r2SCAN meta-GGA predicts that K2MgRh2O6 (R-3) has a Vzz at the K nucleus of -5.11 ×10²¹ V/m², a (Vxx − Vyy)/Vzz at the K site of 0.00, a magnitude of CQ(K) of 7.45 MHz, a highest ν_NQR(K) of 3.73 MHz, a Vzz at the Mg nucleus of 0.73 ×10²¹ V/m² and a (Vxx − Vyy)/Vzz at the Mg site of 0.00. r2SCAN meta-GGA gives monoclinic Mg2Ge3O8 (C2/m) (at 300 K) a median mean free path of heat-carrying phonons of 83 nm, a median group velocity vg of the heat carriers of 4.7 km/s and a median heat-carrier lifetime of 15 ps. r2SCAN meta-GGA gives monoclinic SnZnF4 (C2/c) a fluorine 2p occupation number per atom of 5.7 and a normalized first moment of the occupied F 2p projected density of states about the VBM of -3.87 eV. r2SCAN meta-GGA gives tetragonal Zr5SbAs2 (I4/mcm) a Re(ε) at 633 nm of -1.2 and an imaginary part of the dielectric constant at a wavelength of 633 nm of 18. r2SCAN+rVV10 shifted to the HSE06 gap gives tetragonal silver iodide (P4/nmm) a computed energy difference ΔE (absorption onset minus band gap) of 0.04 eV, a direct absorption onset at α = 10 μm⁻¹ of 3.76 eV, a direct optical absorption coefficient α at λ = 589 nm of 0.00 per μm and an ideal solar cell efficiency η (thickness L = 0.5 μm, direct absorption) of 13.1 %. r2SCAN meta-GGA gives trigonal RhKTeO6 (P312) an average volume per atom of 16 Å³ per atom. PBEsol+U+D4 predicts that CaCu2SiS4 (I-42m) (remark: without LO-TO splitting) has a highest phonon wavenumber at q = 0 (without LO–TO splitting) of 530 1/cm. PBE0 gives N on O's site next to Sb on Sn's site in rutile SnO2 (P42/mnm) a (+/0) charge transition level above the VBM of 2.15 eV. r2SCAN+U+rVV10 gives trigonal CrPbCsCl6 (P312) a Vzz at the Cr nucleus of 0.013 ×10²¹ V/m², a (Vxx − Vyy)/Vzz at the Cr site of 0.07, a magnitude of CQ(Cr) of 0.046 MHz, a highest ν_NQR(Cr) of 0.023 MHz, a Vzz at the Cl nucleus of 10.3 ×10²¹ V/m² and a (Vxx − Vyy)/Vzz at the Cl site of 0.74. DFT-LDA gives a (130)-oriented orthorhombic BiBa4S2 surface (Cmcm) a workfunction of 2.5 eV. r2SCAN meta-GGA gives orthorhombic Ag2Au6Ca3Sr (F222) an electronic density of states near the Fermi level (within about 0.4 eV) of 0.333 states/eV per atom. r2SCAN meta-GGA gives orthorhombic GaMg2Ba (Cmcm) a shear modulus of elasticity of 21.2 GPa, a Young's modulus of 51.3 GPa, a Poisson ratio of 0.21, a ρ of 3.62 g/cm^3, a bulk modulus of 28.8 GPa and a universal elastic anisotropy (AU) of 0.58. r2SCAN+U gives monoclinic ZrFeO4 (P21/c) a maximum local magnetic moment of 3.25 Bohr magnetons, a magnetization of 0.00 T and an energy of the lowest non-ferromagnetic order relative to the ferromagnetic state of -49 meV per magnetic atom. r2SCAN meta-GGA predicts that orthorhombic Zn5Rh6As (Immm) has an absorption cross section per unit volume of a small sphere in water from 400 to 700 nm of 16 μm²/μm³ and an absorption cross section per unit volume of a small sphere in water from 700 to 1350 nm of 7.0 μm²/μm³. As measured, ZnSnO3 (R3c) has a band gap of 3.4 eV. GW (G0W0 from r2SCAN) predicts that LiNbO3-type zinc metastannate (R3c) has a computed Eg (direct) of 3.353 eV. HSEsol predicts that triclinic GaAuBrI3 (P1) has a computed Eg (direct) of 2.883 eV and a hole effective mass (harmonic mean over directions) of 0.656 m0. r2SCAN meta-GGA predicts that a (130)-oriented orthorhombic Sn2Mg5Sr surface (Immm) has a γ_surf of 0.7 J m⁻². r2SCAN+rVV10 predicts that Ge2SbTe4 (C2/m) has a magnitude of CQ(Sb) of 68.8 MHz and a highest ν_NQR(Sb) of 18.8 MHz. r2SCAN+rVV10 gives monoclinic YTmTl2Se4 (P2/m) (remark: 4f levels left out) an E_above_hull of 1 meV/atom, a ρ of 7.25 g/cm^3 and a DFT+SOC formation energy of -1.569 eV atom⁻¹. HSE06 hybrid DFT gives nickel orthosilicate spinel (-0.5% uniaxial strain along [111]) (remark: doubtful: two programs disagree under PBEsol) a computed VBM–CBM gap of 4.6 eV. HSE06 hybrid DFT gives InThNS2 (P4/nmm) a computed Eg (direct) of 1.29 eV, a computed Eg (with SOC) of 1.17 eV and a computed lowest direct bandgap including spin-orbit interaction of 1.18 eV. r2SCAN meta-GGA gives orthorhombic OsUB4 (Cmmm) a magnitude of the spin contribution to the uranium magnetic moment in the presence of SOC of 1.24 Bohr magnetons. r2SCAN meta-GGA gives trigonal Ta4Sr5O15 (P-3c1) (at 600 K) a lattice contribution to the thermal conductivity parallel to a of 2.0 W/(m·K), a b-axis lattice thermal conductivity of 2.0 W/(m·K) and a κph ∥ c of 1.7 W/(m·K). r2SCAN+rVV10 predicts that hexagonal Mo3B2S9 (P-62m) has a shear modulus of elasticity of 31 GPa and a Young's modulus of 76 GPa.